{"compound": "P63/mmc BN(0001) on C2/m HgCdO2(11-1)", "method": "r²SCAN+rVV10", "interface separation energy [J m-2]": 0.460, "shortest interatomic distance across the interface [Å]": 1.61, "potential step due to the interface dipole [eV]": 0.363}
{"compound": "hexagonal Ru (10-11) on B1 MgO (100), fit 2", "method": "r²SCAN+rVV10", "remark": "this method failed a lab check: work of separation", "interface separation energy [J m-2]": 0.974}
{"compound": "cubic ScPd3 (111) on monoclinic Nb2O5 (100)", "method": "r²SCAN+rVV10", "remark": "this method failed a lab check: work of separation", "interface separation energy [J m-2]": 1.56}
{"compound": "Fm-3m ThP(100) on Fm-3m MgSe(100)", "method": "r²SCAN+rVV10", "remark": "this method failed a lab check: work of separation", "interface separation energy [J m-2]": 0.560}
{"compound": "face-centered cubic Pt (100) on hexagonal YGa2 (10-11), fit 4", "method": "r²SCAN+rVV10", "interface separation energy [J m-2]": 4.49, "shortest interatomic distance across the interface [Å]": 2.40, "contact potential difference [eV]": 1.69}
{"compound": "α-Al (111) on α-Tl (0001)", "method": "r²SCAN+rVV10", "interface separation energy [J m-2]": 1.12, "shortest interatomic distance across the interface [Å]": 2.91, "contact potential difference [eV]": 0.41}
{"compound": "R3m InSe(0001) on Fdd2 Ag2O3(010), fit 2", "method": "r²SCAN+rVV10", "interface separation energy [J m-2]": 0.726, "shortest interatomic distance across the interface [Å]": 1.78, "potential step due to the interface dipole [eV]": -1.26}
{"compound": "triclinic CaGe2O5 (010) on cubic MgSe (100)", "method": "r²SCAN+rVV10", "interface separation energy [J m-2]": 0.83, "shortest interatomic distance across the interface [Å]": 1.95, "potential step due to the interface dipole [eV]": -0.16}